Calculated properties

compound & symmetry & method & result \\
\hline
SrGa12O19 & P6_3mc & r2SCAN & unit-cell volume (64 atoms) 664.3 Å³ \\
Cd2ZnSe3 & I4/mmm & rev-vdW-DF2 & cell volume 263.1 Å³; number of atoms in the cell 12; volume per atom 21.93 Å³ \\
Y2Al3Sn4 & Cmce & r2SCAN & cell volume 843.5 Å³; number of formula units Z 4 \\
HfTaInC & R3m & r2SCAN & conventional cell volume (hexagonal axes) 197.0 Å³; number of formula units Z 3; volume per atom 16.42 Å³ \\
Ge9Si & R3m & PBEsol & cell volume V (hexagonal axes) 675.2 Å³; number of formula units Z 3 \\
NbO & R-3m & SOGGA & cell volume (hexagonal axes, Z = 3) 63.16 Å³; volume per atom 10.53 Å³ \\
Pb2LaNbS6 & Pmm2 & MACE-MPA-0 (machine-learned potential) & cell volume V 305.8 Å³; number of atoms in the cell 10 \\
LiBeI3 & C2/m & r²SCAN+rVV10 & volume of the unit cell 647.4 Å³; number of formula units Z 4 \\
D019 Ti3Sn & P6_3/mmc & SevenNet-l3i5 (machine-learned potential) & unit cell volume 144.0 Å³; number of formula units Z 2 \\
CuSn2SbBr8 & P4mm & rev-vdW-DF2 & conventional cell volume (12 atoms) 384.3 Å³; volume per atom 32.03 Å³ \\
Hf3S4 & P6_3/m & r2SCAN & volume of the unit cell 304.1 Å³; number of atoms in the cell 14 \\
MgI2O8 & P2 & r2SCAN & conventional cell volume (11 atoms) 135.1 Å³ \\
TiMn3 & Cm & r2SCAN & unit cell volume 339.1 Å³; number of atoms in the cell 24 \\
YFeCu & Imma & CHGNet 0.3.0 (machine-learned potential) & cell volume (12 atoms) 197.3 Å³ \\
Li4BaBi2 & R-3m & PET-OMat-S (machine-learned potential) & unit cell volume (hexagonal axes) 555.2 Å³; number of atoms in the cell 21; volume per atom 26.44 Å³ \\
MgInZrN3 & P3m1 & r2SCAN & cell volume V 992.2 Å³; number of formula units Z 13; volume per atom 12.72 Å³ \\